Computed values

Within r²SCAN+U, Rb5UF9 (Cmc2_1) is found to have an other spins edge below the valence band top of 2.91 eV and an other spins edge above the conduction band bottom of 0.90 eV.